- monoclinic Be2 Ge3 O8 (space group #10): r²SCAN density ρ 5.10 g/cm3, E_coh 5.38 eV/atom
- monoclinic Ga1 Pt1 Rh6 (space group #12): r²SCAN orbital-resolved DOS at EF for Rh 4d (eV⁻¹ per Rh atom) 1.27, orbital-resolved DOS at EF for Pt 5d (eV⁻¹ per Pt atom) 1.20, orbital-resolved DOS at EF for Ga 4s (eV⁻¹ per Ga atom) 0.029, orbital-resolved DOS at EF for Ga 4p (eV⁻¹ per Ga atom) 0.13
- R3̄m Sb₂Te₃ (0001)/I4̄2m Zr₃GeO₈ (001): r²SCAN+rVV10 ideal work of separation 0.34 J m⁻², smallest cross-interface atomic separation 3.25 Å, interface dipole -0.19 eV
- chalcopyrite CdGeP₂ (space group #122): r²SCAN+rVV10 modulus of rigidity (G) 39 GPa, Young's modulus (Y) 99 GPa
- monoclinic K2 O5 Si2 (space group #9): r²SCAN Pugh ratio (K/G) 1.35, longitudinal sound velocity 5.63 km/s, transverse acoustic velocity 3.44 km/s, Debye velocity 3.79 km/s, Debye temp. 455 K, minimum lattice thermal conductivity κ_min 1.1 W/m·K
- Mg8Pt2Zn (space group Immm): r²SCAN EFG Vzz (Zn) 3.81 ×10²¹ V/m², EFG asymmetry (Zn) 0.58, magnitude of e²qQ/h at the Zn site 11.2 MHz, Zn NQR frequency ν_NQR (highest line) 3.19 MHz
- K2NiTeO6 (space group R3): r²SCAN+U 3p-projected electron count per K site in the occupied bands 5.9, K 3p-band center vs. VBM (occupied states) -11.47 eV, 3d-projected electron count per Ni site in the occupied bands 8.0, Ni 3d-band center vs. VBM (occupied states) -3.18 eV, 5s-projected electron count per Te site in the occupied bands 0.7, Te 5s-band center vs. VBM (occupied states) -8.77 eV
- orthorhombic LiTiO(PO₄), conduction electrons: r²SCAN + SOC (remark: The electrons are so heavy that they may hop rather than move in bands, which the calculation assumes) Seebeck coefficient at 300 K and a carrier concentration of 1e+18 cm⁻³ -799 μV K⁻¹, Seebeck coefficient at 300 K and a carrier concentration of 1e+19 cm⁻³ -600 μV K⁻¹, Seebeck coefficient at 300 K and a carrier concentration of 1e+20 cm⁻³ -402 μV K⁻¹, Seebeck coefficient at 300 K and a carrier concentration of 1e+21 cm⁻³ -203 μV K⁻¹
- ScIn2CrS6 (space group R3): r²SCAN and PBEsol+U (remark: signs depend on the cell's orientation) piezoelectric constant e11 -0.06 C m⁻², piezoelectric constant e14 0.13 C m⁻², piezoelectric constant e15 0.21 C m⁻², piezoelectric constant e22 0.17 C m⁻², piezoelectric constant e31 0.09 C m⁻², piezoelectric constant e33 -0.44 C m⁻²
- tetragonal Al6 Ga2 La1 (space group #123): r²SCAN avg. Bader charge (La) 1.35 e, avg. Bader charge (Ga) -1.63 e, avg. Bader charge (Al) 0.32 e
- diamond cubic Si (space group Fd-3m), O on Si's site, in the growth that favours it most: r²SCAN with HSE06 band edges (remark: further charges may be stable) defect formation energy of the -1 charge state for EF at the valence band edge 4.82 eV, defect formation energy of the -2 charge state for EF at the valence band edge 6.12 eV
- chalcopyrite CuAlS₂, point defect Cr_Al, 1/10 substitution: r²SCAN total spin moment per cell 3 μB, highest spin magnetic moment among all atomic sites 3.002 μB
- tetragonal Ge1 Sc3 (space group #86): r²SCAN density ρ 3.93 g/cm3
- hexagonal Ba1 K1 Mo6 Te6 (space group #174): r²SCAN mean atomic volume 27 Å^3/atom
- monoclinic ordered AuIn₀.₅Ga₀.₅ (space group #12): r²SCAN resistivity–mean free path product along the worst axis 10.2 ×10⁻¹⁶ Ω m²
- orthorhombic Ce1 Ga1 (space group #63), under biaxial strain of +2% in the (001) plane: PET-OMat-S (machine-learned potential) mean atomic volume 26 Å^3/atom